DFT results

compound	symmetry	case	functional	estimated depth of Ce³⁺'s 5d level below the conduction band [eV]
tristrontium silicate	#130	-	r2SCAN+U, at the ground state's structure	1.39
La8Rb8Cs16H4OF42	#1	site: La1	r2SCAN+U, at the ground state's structure	1.16
GaLuBaO4	#62	-	r2SCAN+U, at the ground state's structure	-0.09
Al2BeLa2O7	#113	-	r2SCAN+U, at the ground state's structure	0.62